r2SCAN+U run on LaFeGe2O7 (space group P3221) finished: net magnetic moment μ = 0.00 μB/atom
r²SCAN run on MnPd5 (space group P6/mmm) finished: net magnetic moment μ = 0.91 μB/atom
HISS run on ScNi6Zn (space group P-6m2) finished: net magnetic moment μ = 0.50 μB/atom
r2SCAN+rVV10 run on VSnS4 (space group Pmn2_1), two-dimensional (2D) nanosheet, thickness of 2 layers finished: net magnetic moment μ = 0.17 μB/atom
r²SCAN run on LiCaPtIn (space group F-43m) finished: net magnetic moment μ = 0.00 μB/atom
r²SCAN run on TiTaAlC (space group P6_3mc) finished: net magnetic moment μ = 0.00 μB/atom
r²SCAN run on Cu2GaAlS4 (space group I-4) finished: net magnetic moment μ = 0.00 μB/atom
MS-PBEl run on Co2Rh5Pt (space group I4/mmm) finished: net magnetic moment μ = 0.75 μB/atom